Computed values

At the r2SCAN level, Ra2BiTaO6 in C2/m shows a unit-cell volume (20 atoms) of 326.4 Å³.
At the r2SCAN level, titanium aluminum boride (Ti3AlB4) in Pmmm shows a unit cell volume of 82.03 Å³, a number of atoms in the cell of 8 and a volume per atom of 10.25 Å³.
According to HSE06+D3, MgAl2Se4 in R-3m has a volume of the conventional unit cell (hexagonal axes) of 480.3 Å³ and a number of atoms in the cell of 21.
At the PBEsol level, lanthanum bismuth aluminum oxide (LaBiAl2O6) in Imm2 shows a cell volume (20 atoms) of 215.9 Å³.
At the r2SCAN level, intermetallic ScRhIn5 in P4/mmm shows a cell volume (Z = 1) of 152.5 Å³.
At the PBE+U level, CdZn3Ni8O16 in P-4m2 shows a cell volume of 297.4 Å³ and a number of formula units Z of 1.
According to r2SCAN+D4, Ge2Te3I4 in P-3m1 has a volume of the conventional unit cell of 641.2 Å³, a number of atoms in the cell of 18 and a volume per atom of 35.62 Å³.
At the HSE03 level, RbVBr3 in P63/mmc (remark: not the ground state) shows a unit cell volume of 320.9 Å³ and a number of atoms in the cell of 10.